Crystal	Space group	System	Method	C_v (r2SCAN, harmonic, T = 298 K) [J/(mol K)]
CsPaSe3	Pm-3m	element: Cs	r2SCAN+rVV10, harmonic, at constant volume	121.5
Ca₉Rb₂Se₉	I4/mmm	-	r2SCAN+rVV10, harmonic, at constant volume	478
SrIrH7	P212121	-	r2SCAN+rVV10, harmonic, at constant volume	100.8
marcasite-type OsTe₂	-	element: Te	r2SCAN+rVV10, harmonic, at constant volume	70.8
NbO₅P	P4/nmm	-	r2SCAN, harmonic, at constant volume	114.1
cubic ZrCaF₆	Fm3̄m	-	r2SCAN, harmonic, at constant volume	170.4
Be₃Fe	Pm3̄m	-	r2SCAN, harmonic, at constant volume	68.8
ZnLiPO₄	Pnma	-	r2SCAN, harmonic, at constant volume	119.7
half-Heusler PdYSb	F4̄3m	-	r2SCAN+rVV10, harmonic, at constant volume	72.0
CdK₄P₂	R3̄m	element: K	r2SCAN+rVV10, harmonic, at constant volume	167.3
Al₃Rh₄Mg	P4/mmm	-	r2SCAN, harmonic, at constant volume	176.8
BePt₂Li	Fm3̄m	-	r2SCAN, harmonic, at constant volume	82.8
TiHfBa₂O₆	Fm3̄m	-	r2SCAN, harmonic, at constant volume	205
Be₃NiCo₂	Cmcm	element: Ni	r2SCAN, harmonic, at constant volume	113.4
Bi₂LaLi₃	P3̄m1	-	r2SCAN, harmonic, at constant volume	138.0
TcTiSi	P6̄2m	-	r2SCAN, harmonic, at constant volume	64.2
BeCO₃	Ama2	-	r2SCAN, harmonic, at constant volume	63.5
SnZn₃K₂As₄	Cm	-	r2SCAN+rVV10, harmonic, at constant volume	239
BiNaTe₂	R3̄m	element: Na	r2SCAN, harmonic, at constant volume	98.0
Ca2ZnGe	P21/m	-	r2SCAN, harmonic, at constant volume	95.6
Li₃Ge	Fm3̄m	-	r2SCAN, harmonic, at constant volume	85.6
Hf3GeO8	I-42m	-	r2SCAN, harmonic, at constant volume	220
Ta₉O₂₅P	I4̄	-	r2SCAN, harmonic, at constant volume	640
PtLiH₂	R3̄m	-	r2SCAN, harmonic, at constant volume	52.4